Simulation summary

At the r2SCAN level, Sn3Pb5O12 (tin lead oxide) in P1, #1 shows a density of 8.838 g/cm³, a mean distance to the nearest neighbour of 2.120 Å, a lattice constant a of 5.545 Å, a lattice constant b of 7.531 Å, a lattice constant c of 7.752 Å and a mean distance from Pb to its 6 nearest neighbours of 2.468 Å.